Computed values

BaSrCo3O5 (#44) by OFR2 (remark: another spin order may be lower) → magnetic moment per formula unit 6.87 μB
La16Pd31HgB32C16 (#121) by r2SCAN → total magnetic moment 0.00 μB/formula unit
Sm2ZnSi (P4/mmm) by r2SCAN (remark: another spin order may be lower) → magnetic moment 11.69 μB per formula unit
MoCrS6 (#225) by RPBE (remark: another spin order may be lower) → magnetic moment 1.23 μB/formula unit
Ba2MnPd2 (P-3m1) by r2SCAN → total spin moment 0.00 μB per formula unit
GdRu2 (P63/mmc) by rev-vdW-DF2 → net magnetisation 6.83 μB per formula unit
BaLaAlTiO6 (P4/nmm) by r2SCAN → magnetic moment 0.00 μB per formula unit
YSnSbO6 (#33) by HSE06 → total magnetic moment 0.00 μB/formula unit
Ca5Au3 (#140) by r2SCAN+rVV10 → net moment 0.00 μB/formula unit
Ca3NiO4F (#140) by r2SCAN → net magnetisation 0.00 μB per formula unit
CaYNi4 (#166) by r2SCAN → net magnetic moment 0.33 μB per formula unit
CsPaF6 (Cmme) by r2SCAN → magnetic moment 0.00 μB/formula unit